DFT results

- CaHg(CO$_3$)$_2$ in R$\bar{3}$: HSE06 hybrid DFT calculated band gap 3.78 eV
- titanium vanadium fluoride (TiVF$_6$) in Fm$\bar{3}$m: PBE0 calculated band gap 2.53 eV
- rubidium gold tin telluride (RbAuSnTe$_3$) in P4cc: HSE06 hybrid DFT calculated band gap 1.47 eV
- rubidium lithium scandium fluoride (Rb$_2$LiScF$_6$) in Fm$\bar{3}$m: HSE06 hybrid DFT calculated band gap 9.39 eV
- Ba$_2$ZnO$_2$Br$_2$ in C2/m: an optimally tuned hybrid with spin-orbit coupling calculated band gap 6.11 eV
- Os-Ga-Al compound OsGaAl$_2$ in P4$_2$/mnm, no spin: DFT (PBE) calculated band gap 0.55 eV
- Zn4Sn3ON6 in I-4m2: r2SCAN meta-GGA calculated band gap 0.40 eV
- lanthanum oxyfluoride in P4$_2$/mmc: HSE06 hybrid DFT calculated band gap 5.45 eV